DFT results

orthorhombic PdPt4Zr (space group Cmcm, #63) | r2SCAN meta-GGA | unscreened free-electron (Drude) plasma energy: 3.97 eV | lowest principal unscreened plasma frequency: 3.50 eV | total solar absorptance of an opaque surface: 38 % | visible light transmittance of a 10 nm film: 18 % | bandwidth of hyperbolic dispersion: 0.00 eV | average interband dielectric loss factor ε″ over the 800–2500 nm band: 51
hexagonal Pb4Th5 (space group P6_3/mcm, #193) | r2SCAN meta-GGA | unscreened free-electron (Drude) plasma energy: 2.74 eV | lowest principal unscreened plasma frequency: 1.97 eV | lowest plasmon energy: 14.32 eV | total solar absorptance of an opaque surface: 42 % | visible light transmittance of a 10 nm film: 20 % | bandwidth of hyperbolic dispersion: 0.00 eV
tetragonal AgGe2LaMg (space group I-4m2, #119) | r2SCAN meta-GGA | unscreened free-electron (Drude) plasma energy: 3.74 eV | lowest principal unscreened plasma frequency: 3.24 eV | lowest plasmon energy: 13.54 eV | total solar absorptance of an opaque surface: 49 % | visible light transmittance of a 10 nm film: 24 % | bandwidth of hyperbolic dispersion: 0.00 eV
CrRu6Al5 (space group Cmmm) | r2SCAN meta-GGA | unscreened free-electron (Drude) plasma energy: 4.25 eV | lowest principal unscreened plasma frequency: 3.93 eV | lowest plasmon energy: 20.99 eV | plasmonic FOM (−Re ε/Im ε) at 633 nm: 0.20 | total solar absorptance of an opaque surface: 41 % | visible light transmittance of a 10 nm film: 21 %
tetragonal AsB2Nb5 (space group I4/mcm, #140) | r2SCAN meta-GGA | unscreened free-electron (Drude) plasma energy: 3.21 eV | lowest plasmon energy: 21.73 eV | total solar absorptance of an opaque surface: 44 % | visible light transmittance of a 10 nm film: 21 % | bandwidth of hyperbolic dispersion: 0.00 eV | average interband dielectric loss factor ε″ over the 800–2500 nm band: 41
orthorhombic MgScY2 (space group Imm2, #44) | r2SCAN meta-GGA | unscreened free-electron (Drude) plasma energy: 2.45 eV | lowest principal unscreened plasma frequency: 2.28 eV | lowest plasmon energy: 11.94 eV | plasmonic FOM (−Re ε/Im ε) at 633 nm: 0.23 | total solar absorptance of an opaque surface: 43 % | visible light transmittance of a 10 nm film: 27 %
monoclinic In3La2Ni2 (space group C2/m, #12) | r2SCAN meta-GGA | unscreened free-electron (Drude) plasma energy: 3.42 eV | lowest principal unscreened plasma frequency: 3.19 eV | lowest plasmon energy: 12.08 eV | plasmonic FOM (−Re ε/Im ε) at 633 nm: 0.20 | total solar absorptance of an opaque surface: 41 % | visible light transmittance of a 10 nm film: 25 %
Mg4Pd3Au2 (space group C2/m) | r2SCAN meta-GGA | unscreened free-electron (Drude) plasma energy: 6.48 eV | lowest principal unscreened plasma frequency: 6.31 eV | plasmonic FOM (−Re ε/Im ε) at 633 nm: 1.3 | total solar absorptance of an opaque surface: 26 % | visible light transmittance of a 10 nm film: 41 % | bandwidth of hyperbolic dispersion: 0.00 eV
rhombohedral Hf3S8Sb (space group R-3m, #166) | r2SCAN+rVV10 | unscreened free-electron (Drude) plasma energy: 2.00 eV | lowest principal unscreened plasma frequency: 0.38 eV | lowest plasmon energy: 0.75 eV | interband transition threshold: 1.24 eV | width of the transparency window above the plasmon: 0.49 eV | total solar absorptance of an opaque surface: 73 %
orthorhombic Al6CuNi5 (space group Cmmm, #65) | r2SCAN meta-GGA | unscreened free-electron (Drude) plasma energy: 6.39 eV | lowest principal unscreened plasma frequency: 6.04 eV | lowest plasmon energy: 17.86 eV | total solar absorptance of an opaque surface: 37 % | visible light transmittance of a 10 nm film: 34 % | bandwidth of hyperbolic dispersion: 0.00 eV
tetragonal Ag3InSn4Sr2 (space group P-4m2, #115) | r2SCAN meta-GGA | unscreened free-electron (Drude) plasma energy: 4.41 eV | lowest principal unscreened plasma frequency: 1.65 eV | lowest plasmon energy: 11.65 eV | total solar absorptance of an opaque surface: 43 % | visible light transmittance of a 10 nm film: 23 % | bandwidth of hyperbolic dispersion: 0.07 eV
tetragonal Ge2IrZr2 (space group P4/mbm, #127) | r2SCAN meta-GGA | unscreened free-electron (Drude) plasma energy: 2.17 eV | lowest principal unscreened plasma frequency: 1.73 eV | lowest plasmon energy: 19.21 eV | total solar absorptance of an opaque surface: 50 % | visible light transmittance of a 10 nm film: 21 % | bandwidth of hyperbolic dispersion: 0.01 eV
rhombohedral LaNi2Sc (space group R-3m, #166) | r2SCAN meta-GGA | unscreened free-electron (Drude) plasma energy: 3.93 eV | lowest principal unscreened plasma frequency: 3.39 eV | lowest plasmon energy: 11.31 eV | plasmonic FOM (−Re ε/Im ε) at 633 nm: 0.34 | total solar absorptance of an opaque surface: 41 % | visible light transmittance of a 10 nm film: 25 %
Mn2WGe (space group I4/mmm) | r2SCAN meta-GGA | unscreened free-electron (Drude) plasma energy: 3.32 eV | lowest principal unscreened plasma frequency: 3.23 eV | lowest plasmon energy: 20.56 eV | total solar absorptance of an opaque surface: 40 % | visible light transmittance of a 10 nm film: 18 % | bandwidth of hyperbolic dispersion: 0.00 eV
tetragonal Al4La2PdPt3 (space group P-4m2, #115) | r2SCAN meta-GGA | unscreened free-electron (Drude) plasma energy: 4.18 eV | lowest principal unscreened plasma frequency: 2.55 eV | lowest plasmon energy: 13.88 eV | plasmonic FOM (−Re ε/Im ε) at 633 nm: 0.60 | total solar absorptance of an opaque surface: 37 % | visible light transmittance of a 10 nm film: 36 %
orthorhombic AgCa3Ge3 (space group Cmcm, #63) | r2SCAN meta-GGA | unscreened free-electron (Drude) plasma energy: 2.53 eV | lowest principal unscreened plasma frequency: 0.68 eV | lowest plasmon energy: 13.27 eV | interband transition threshold: 0.38 eV | total solar absorptance of an opaque surface: 52 % | visible light transmittance of a 10 nm film: 27 %